* CsCl-type ruthenium monosilicide (Pm-3m), electrons: HSE06 with spin–orbit coupling 300 K Seebeck coefficient when doped to 1e+18 carriers per cubic centimeter -9 μV K⁻¹, 300 K Seebeck coefficient when doped to 1e+19 carriers per cubic centimeter -9 μV K⁻¹, 300 K Seebeck coefficient when doped to 1e+20 carriers per cubic centimeter -9 μV K⁻¹, 300 K Seebeck coefficient when doped to 1e+21 carriers per cubic centimeter -3 μV K⁻¹
* Cs2CrP3O10 (P21/c): r²SCAN+U shifted to the HSE06 gap photon energy at which the direct absorption coefficient reaches 1 μm⁻¹ 5.39 eV, calculated absorption onset relative to the band gap 0.20 eV, photon energy at which the direct absorption coefficient reaches 10 μm⁻¹ 6.31 eV, α_dir(589 nm) 0.00 per μm, ideal solar conversion efficiency of a 0.5 micron thick PV cell without phonon-assisted absorption 0.0 %
* Li4CuOsO6 (C2), 189Os Mössbauer spectrum: DFT-r2SCAN Os isomer shift relative to a ¹⁸⁹Ir source -1.00 mm/s
* SrRhPd2B (P4/mmm): DFT-r2SCAN ωp 3.09 eV, root-mean-square Fermi velocity 5.17 ×10⁵ m/s, ρ0 × λ 32.5 ×10⁻¹⁶ Ω m², lowest plasma frequency ωp 2.85 eV, ħω_p (max) 3.50 eV, product of bulk resistivity and mean free path (ρ0λ) along the optimal axis 25.0 ×10⁻¹⁶ Ω m²